First-principles data

When CsCl-type RhGa is calculated with rVV10, the cell volume is 28.70 Å³ and the number of atoms in the cell is 2.
We ran r²SCAN+rVV10 on TlPbO2Br (P21/m) and found that its cell volume is 210.5 Å³ and its number of formula units Z is 2.
When Ga2SeS (P-6m2) is calculated with DFT-LDA, the cell volume is 177.3 Å³, the number of atoms in the cell is 8 and the volume per atom is 22.17 Å³.
When Ge6SnSe7 (I4/mmm) is calculated with GGA-PBE, the cell volume is 665.8 Å³, the number of atoms in the cell is 28 and the volume per atom is 23.78 Å³.
We ran r2SCAN meta-GGA on FeIr2 (Cmcm, orthorhombic) and found that its cell volume is 162.8 Å³, its number of atoms in the cell is 12 and its volume per atom is 13.57 Å³.
We ran r²SCAN+rVV10 on OsC3O3I2 (C2/m, monoclinic) and found that its cell volume (36 atoms) is 771.1 Å³.
When W2OsAl2 (I4/mmm, tetragonal) is calculated with r2SCAN meta-GGA, the cell volume is 148.0 Å³, the number of atoms in the cell is 10 and the volume per atom is 14.80 Å³.
When Na4GaIr3S8 (R-3m, rhombohedral) is calculated with r2SCAN meta-GGA, the cell volume (hexagonal axes) is 862.1 Å³ and the number of formula units Z is 3.
We ran r2SCAN meta-GGA on KBe2(BO3)F2 (R32, rhombohedral) and found that its cell volume (hexagonal axes, Z = 3) is 314.3 Å³.
When CsSiI3 (R3m, rhombohedral) is calculated with r²SCAN+rVV10, the cell volume (hexagonal axes) is 611.1 Å³ and the number of formula units Z is 3.
We ran rVV10 on In7GaSe5S3 (Pm, monoclinic) and found that its cell volume is 460.9 Å³ and its number of formula units Z is 1.
When TiTa2W3 (P2/m, monoclinic) is calculated with r2SCAN meta-GGA, the cell volume is 99.66 Å³, the number of atoms in the cell is 6 and the volume per atom is 16.61 Å³.